Simulation summary

formula & symmetry & case & functional & result \\
\hline
orthorhombic BaCuScS$_{3}$ & No. 63 & Ba vacancy (V$_{\mathrm{Ba}}$), in the growth that favours it most & r²SCAN with HSE06 band edges & formation energy with Fermi level at valence band top (charge 0) 1.44 eV; formation energy with Fermi level at valence band top (charge -1) 1.47 eV; formation energy with Fermi level at valence band top (charge -2) 1.60 eV \\
orthorhombic LaInS$_{3}$ & No. 62 & Sn at the In position (Sn$_{\mathrm{In}}$), in the growth that favours it most & r²SCAN with HSE06 band edges & formation energy with Fermi level at valence band top (charge +1) -0.89 eV; formation energy with Fermi level at valence band top (charge -1) 2.04 eV \\